First-principles data

[HSE06] germanium, Sb_Ge defect (remark: shallow levels aren't counted): sole stable charge state q = 1 e
[HSE06] CuAu-I ordered InGaAs2, S_As defect, ordered alloy (remark: shallow levels aren't counted): sole stable charge state q = 1 e